DFT results

crystal	space group	case	method	remark	result
Cs2GeF2Cl4	I4/mmm	+3% biaxial strain in the (001) plane	r2SCAN	-	lowest optical phonon at the zone centre (negative if imaginary) -25.20 cm⁻¹; mean electronic relative permittivity 2.385; long-wavelength refractive index (mean over directions) 1.544; birefringence (extraordinary less ordinary index) -0.058
KMgN2H3	Pnma	holes	HSE06+SOC	-	highest power factor over relaxation time (300 K) 18 ×10¹⁰ W/(m K² s); highest power factor over relaxation time (600 K) 25 ×10¹⁰ W/(m K² s); highest power factor over relaxation time (900 K) 26 ×10¹⁰ W/(m K² s)
Al2B2P3Sb	R3m	(11-20) slab, 7.3 Å thin film	r2SCAN	-	surface ionization energy 5.23 eV
amorphous Ge31In18S41Te10	-	-	r2SCAN	a learned potential made the glass	static dielectric constant 23.649
junction between In0.5Ga0.5P and In0.5Al0.25Ga0.25As0.25P0.75, (001) orientation, at the in-plane lattice constant of GaAs	-	-	HSE06+SOC	-	electron barrier from the first layer into the second 0.0323 eV; hole barrier from the first layer into the second -0.0713 eV; computed first layer's gap 1.94 eV; computed second layer's gap 1.90 eV
As4S2TeSeCl4	Cm	-	rev-vdW-DF2	doubtful: it relaxed to a cell whose proportions differ from the given one's by over 8%	energy of formation -0.45 eV/atom
CuRh3Ca2Ge4	P-4m2	-	r2SCAN	-	electrons per atom (filled shells, Rh 4d) 8.5; band centre from the Fermi level (filled shells, Rh 4d) -2.82 eV; electrons per atom (filled shells, Cu 3d) 9.7; band centre from the Fermi level (filled shells, Cu 3d) -3.48 eV; electrons per atom (filled shells, Ge 4s) 1.5; band centre from the Fermi level (filled shells, Ge 4s) -9.17 eV
Sn5Ag3P6	I-43m	-	r2SCAN	-	mean Bader basin volume (Ag) 20.1 Å³; mean Bader basin volume (Sn) 22.9 Å³; mean Bader basin volume (P) 25.2 Å³
LiMg2CoFeS5	P3m1	-	r2SCAN	-	bulk modulus 54 GPa
Au5CuMn	P4/mmm	-	r2SCAN	-	density 15.3 g/cm³
AlMgLa3S7	P6_3	evaluated at temperature T = 600 K	r2SCAN	-	cubic forces at classical thermal displacements percent of harmonic 24; four phonon percent of heat carrying phonons scattering 10; tunnelling percent of conductivity 25
Rh2Y3B2N3	I4/mmm	-	r2SCAN	-	interband ε2 (0.5 eV) 8.4; interband ε2 (0.75 eV) 5.8; interband ε2 (1 eV) 28; interband ε2 (1.25 eV) 21; interband ε2 (1.5 eV) 9.2; interband ε2 (2 eV) 6.3
VTaTiO6	P4_2nm	-	r2SCAN+U	-	rms displacement along one axis at 298 K (Ti) 0.080 Å; rms displacement along one axis at 298 K (Ta) 0.070 Å; rms displacement along one axis at 298 K (V) 0.061 Å; rms displacement along one axis at 298 K (O) 0.077 Å
Sn2Mg4Ca	P4_2/mnm	-	r2SCAN	-	reflectance (450 nm) 61 %; reflectance (550 nm) 61 %; reflectance (633 nm) 57 %; reflectance (650 nm) 57 %
orthorhombic CaAg(010)/cubic Mg2Sn(111) stack	-	-	r2SCAN+rVV10	-	shortest distance across 2.76 Å; interface dipole -0.498 eV
W2HgZn3O8	P1	under uniaxial strain of +2.4% in the [001] direction	PBEsol	-	static permittivity 20.2
ferroelectric orthorhombic zirconium dioxide	-	Pt replacing Zr	HSE06	-	emission width at 300 K (hole capture at charge -1) 0.76 eV
FeTa5	Cmmm	-	r2SCAN	-	volume 16.9 Å³/atom
Ge3Te4	R-3m	-	r2SCAN+D4	-	shear modulus 8 GPa; Young's modulus 22 GPa
Fe17Pr2N3	R-3m	-	r2SCAN	-	mean Bader basin volume (Pr) 18.3 Å³; mean Bader basin volume (Fe) 12.8 Å³; mean Bader basin volume (N) 10.1 Å³
Pt3Ta2Se8	Pbam	-	r2SCAN	-	hole mass (along c) 1.9 m_e; hole mass (along a) 2.2 m_e; hole mass (along b) 2.3 m_e
Bi2Rh3La	P2_1/m	-	r2SCAN	-	plasma frequency 3.56 eV; rms Fermi velocity 4.28 ×10⁵ m/s; resistivity times mean free path 17.6 ×10⁻¹⁶ Ω m²; lowest plasma frequency 2.34 eV; highest plasma frequency 4.15 eV; resistivity times mean free path along best axis 12.9 ×10⁻¹⁶ Ω m²
Ni2BaP2	I4/mmm	-	r2SCAN	-	plasma frequency 4.96 eV; rms Fermi velocity 5.16 ×10⁵ m/s; resistivity times mean free path 10.7 ×10⁻¹⁶ Ω m²; lowest plasma frequency 3.07 eV; highest plasma frequency 5.67 eV; resistivity times mean free path along best axis 8.17 ×10⁻¹⁶ Ω m²
InScZnS4	Imma	-	r2SCAN shifted to the HSE06 gap	-	refractive index at long wavelengths 2.51; electronic permittivity 6.31; refractive index at 589 nm 2.69; birefringence at long wavelengths 0.030; birefringence at 589 nm 0.046; onset of direct absorption at 1 per μm 2.66 eV
Hf0.9Zr0.1O2	Pbca	random alloy	HSE06	-	computed band gap 5.85 eV
InCo2FeN	P4/mmm	-	r2SCAN	-	net moment 0.87 μB/atom
olivine-type InYbCaS4	-	evaluated at temperature T = 600 K	r2SCAN+rVV10	-	median free path (heat carriers) 36 nm; median speed (heat carriers) 1.9 km/s; median lifetime (heat carriers) 15 ps
iron thiogallate	I-42m	-	r2SCAN and HSE06	-	static permittivity 8.2
Sn4RuP4	P1	-	MACE-MPA-0 (machine-learned potential)	-	bulk modulus 79 GPa
HfSc2N	P6_3/mmc	-	r2SCAN	-	density 6.77 g/cm³; energy above competing phases 54 meV/atom; cohesive energy 5.85 eV/atom; states at Fermi level 0.60 per eV per atom
Zn15Cu2Ba2	R-3m	-	r2SCAN	-	computed band gap 0.00 eV
SnZnAg2TeS3	Cm	-	r2SCAN+SOC	The undoped crystal's own electrons and holes change the coefficient by 10 μV/K or more up to 10¹⁹ per cm³ at 600 K and up to 10²⁰ at 900 K, and the second set's often at heavier doping and lower temperature too. Those values, of which some even have their sign reversed, hang on the gap, and on giving electrons and holes the same relaxation time. r2SCAN usually makes a gap too narrow. HSE06 gives these bands a gap of 0.89 eV	undoped conductivity over relaxation time (third, 300 K) 0.0020 ×10¹⁸ per Ω m s; undoped conductivity over relaxation time (third, 600 K) 0.16 ×10¹⁸ per Ω m s; undoped conductivity over relaxation time (third, 900 K) 0.77 ×10¹⁸ per Ω m s